At the QSGW level, RbKAgSeCl (Cmc21) shows a QSGW direct band gap of 2.60 eV.
At the r²SCAN level, Zr4IrPd (Cmmm, orthorhombic) shows a colour parameter L* of 81, a CIELAB a* of -1, a CIELAB yellow-blue coordinate b* of 2 and a C* of 2.
At the r²SCAN+rVV10 level, AgTa4Se6S2 (C2/m, monoclinic) shows a bare Drude plasma energy of 2.04 eV, a minimum unscreened ħω_p over polarizations of 0.58 eV, a lowest plasmon excitation energy of 1.10 eV, a width of the transparent region above the plasmon frequency of 0.00 eV, a solar absorptance of an opaque sample of 69 % and a VLT (10 nm film) of 55 %.
According to r²SCAN, Pt3In2Ge (Cmcm, orthorhombic) has a hyperbolic bandwidth of 0.21 eV and an avg. Im ε_inter for λ from 800 to 2500 nm of 31.
At the r²SCAN level, Eu3GeO5 (Cmc21) shows a spontaneous magnetization of 1.82 T and a spin polarization at EF of 100 %.
At the r²SCAN level, TaWRh6 (P4/mmm, tetragonal) shows a bare Drude plasma energy of 5.35 eV, a lowest plasmon excitation energy of 9.96 eV, a solar absorptance of an opaque sample of 36 %, a VLT (10 nm film) of 8 %, a hyperbolic bandwidth of 0.00 eV and an avg. Im ε_inter for λ from 800 to 2500 nm of 36.
At the r²SCAN+rVV10 level, ordered Cs0.5K0.5EuSb (P4mm, tetragonal) shows a shortest Eu–Sb bond length of 3.24 Å, a shortest K–Sb bond length of 3.65 Å and a shortest Cs–Sb bond length of 3.72 Å.
At the r²SCAN+U shifted to the HSE06 gap level, YCo3O6 (C2/m, monoclinic) shows a refractive index at 589 nm normal to the ab plane of 2.19, a real part of the refractive index for E ∥ a at 589 nm of 2.33 and a n (E ∥ b, λ = 589 nm) of 2.33.
According to r²SCAN+rVV10, C8H10CuN4O6 (P-1, triclinic) has a total magnetic moment per atom of 0.0 Bohr magnetons per atom.
At the HSE level, a (1-10) slab of ZnV3O8 (P1, triclinic) (terminated by O over O and Zn, from the bulk band edges) shows a surface ionization energy of 7.1 eV.
At the r²SCAN level, Y2RuGa3 (P63/mmc, hexagonal) shows a Vzz(Ga) of -8.93 ×10²¹ V/m², a Ga quadrupolar asymmetry parameter ηQ of 0.15, an absolute value of eQV_zz/h at the gallium nucleus of 36.9 MHz and a highest NQR transition frequency for Ga of 18.5 MHz.
According to r²SCAN+rVV10, Ba3As2 (I-42d, tetragonal) has an ab-plane effective electron mass of 0.94 mₑ and an electron mass parallel to the c-axis of 0.28 mₑ.
According to r²SCAN+rVV10, LiAl5Se8 (P-42m, tetragonal) has an E_above_hull of 12 meV per atom, a cohesion energy of 4.05 eV atom⁻¹ and a volumetric mass density of 3.81 g/cm^3.
According to r²SCAN+D3(BJ), Al4TeSeS2 (Cm) has a median optical transition energy of 5.631 eV.
According to HSE06 with spin–orbit coupling, electrons in NbOBr3 (P-421m) (remark: The electrons are so heavy that they may hop rather than move in bands, which the calculation assumes) has a thermoelectric power (TEP) at 300 K with doping of 1e+18 per cubic centimetre of -665 uV/K, a thermoelectric power (TEP) at 300 K with doping of 1e+19 per cubic centimetre of -467 uV/K, a thermoelectric power (TEP) at 300 K with doping of 1e+20 per cubic centimetre of -270 uV/K and a thermoelectric power (TEP) at 300 K with doping of 1e+21 per cubic centimetre of -95 uV/K.
At the HSE level, Fe2CoAlC (P4/mmm) (at 6 GPa) shows a calculated band gap Eg of 0.0 eV.
According to r²SCAN+rVV10, ZnSnSbAs (Cc) has a root-mean-square displacement of antimony atoms along a at 298 K of 0.103 Å, an rms displacement of Sb along the b axis at 298 K of 0.104 Å, a root mean square atomic displacement (Sb, ∥ c, 298 K) of 0.106 Å, a root-mean-square displacement of arsenic atoms along a at 298 K of 0.102 Å, an rms displacement of As along the b axis at 298 K of 0.104 Å and a root mean square atomic displacement (As, ∥ c, 298 K) of 0.102 Å.
At the r²SCAN level, a (10-12) slab of GdAuSn (P63mc, hexagonal) (terminated by Sn over Gd2Au) shows a work function Φ of 3.8 eV.
At the r²SCAN level, Ca2RhPt4Ge3 (P-4m2, tetragonal) shows a mean atoms-in-molecules (AIM) charge on Ca of 1.44 e, a mean atoms-in-molecules (AIM) charge on Rh of -0.22 e, a mean atoms-in-molecules (AIM) charge on Pt of -0.92 e and a mean atoms-in-molecules (AIM) charge on Ge of 0.34 e.
At the r²SCAN level, Co2MnAl (P4/mmm, tetragonal) shows a colour parameter L* of 74, a CIELAB a* of 3, a CIELAB yellow-blue coordinate b* of -4 and a C* of 4.
At the r²SCAN with spin–orbit coupling level, negative charge carriers (e⁻) in BaY6Si3B6O24F2 (P3m1, trigonal) shows a thermoelectric power (TEP) at 300 K with doping of 1e+18 per cubic centimetre of -494 uV/K, a thermoelectric power (TEP) at 300 K with doping of 1e+19 per cubic centimetre of -299 uV/K, a thermoelectric power (TEP) at 300 K with doping of 1e+20 per cubic centimetre of -127 uV/K and a thermoelectric power (TEP) at 300 K with doping of 1e+21 per cubic centimetre of -27 uV/K.
According to r²SCAN+U, MnGaF5·2H2O (Imma, orthorhombic) has an effective electron mass in the a direction of 0.51 mₑ, an effective mass of electrons along the crystallographic b axis of 0.55 mₑ and an electron mass parallel to the c-axis of 0.57 mₑ.
According to r²SCAN+rVV10, P63mc CdS(11-20) covered by Pm-3n V3Sb(100) (remark: this method failed a lab check: work of separation) has a work of interfacial separation of 2.19 J/m².
At the r²SCAN+U level, Na2Ca3PuO6 (C2/m, monoclinic) shows a Vzz(Na) of 0.153 ×10²¹ V/m², a Na quadrupolar asymmetry parameter ηQ of 0.28, an absolute value of eQV_zz/h at the sodium nucleus of 0.384 MHz and a highest NQR transition frequency for Na of 0.194 MHz.